{"formula": "Hf3Cu4Ga2", "sg": "P-62m", "xc": "r2SCAN", "unit-cell volume [Å³]": 139.7, "number of atoms in the cell": 9}
{"formula": "Au", "xc": "EAM (force field)", "conventional cell volume (4 atoms) [Å³]": 67.92}
{"formula": "PtO2", "sg": "No. 60", "xc": "r2SCAN", "volume of the unit cell [Å³]": 128.6, "number of formula units Z": 4}
{"formula": "RhVO4", "sg": "No. 109", "xc": "r²SCAN+rVV10", "volume of the conventional unit cell [Å³]": 241.2, "number of formula units Z": 4}
{"formula": "Ca5Pb3Zr8O24", "sg": "No. 26", "xc": "r2SCAN", "cell volume (80 atoms) [Å³]": 1070, "volume per atom [Å³]": 13.38}
{"formula": "Na2AlGaS4", "sg": "No. 121", "xc": "r2SCAN", "unit cell volume [Å³]": 320.7, "number of formula units Z": 2, "volume per atom [Å³]": 20.05}
{"formula": "Pd3Co2In2", "sg": "No. 12", "xc": "PET-OMat-S (machine-learned potential)", "unit cell volume [Å³]": 219.0, "number of formula units Z": 2}
{"formula": "RbSnBr3", "sg": "No. 221", "xc": "LDA", "cell volume (5 atoms) [Å³]": 183.8}
{"formula": "In2CrTeO8", "sg": "No. 65", "xc": "PBEsol", "volume of the unit cell (24 atoms) [Å³]": 282.5, "volume per atom [Å³]": 11.77}
{"formula": "TaTiMo2", "sg": "No. 12", "xc": "BEEF-vdW", "unit cell volume [Å³]": 132.4, "number of formula units Z": 2}
{"formula": "rock-salt AgCl", "sg": "Fm-3m", "xc": "PET-OMAD-S+D3(BJ) (machine-learned potential)", "unit cell volume (8 atoms) [Å³]": 154.6}
{"formula": "ZnSe", "sg": "No. 119", "xc": "PBE", "unit cell volume [Å³]": 94.42, "number of atoms in the cell": 4}